Simulation summary

compound & symmetry & theory & net spin moment [μ_B/atom] \\
\hline
CoAl6 & Cmcm & r2SCAN & 0.00 \\
Ni1 O12 S2 & P$\bar{1}$, triclinic & r2SCAN+rVV10 & 0.00 \\
WMnCo2 & Fm-3m & r2SCAN & 1.67 \\
As2 Ca1 Co2 & I4/mmm, tetragonal & r2SCAN & 0.33 \\